First-principles data

Hf3SnO8 [#3]; BSE on r2SCAN; O K-edge linear dichroism: 2.04 Mb; BSE core-exciton binding energy of the first O K-edge peak: 0.0 eV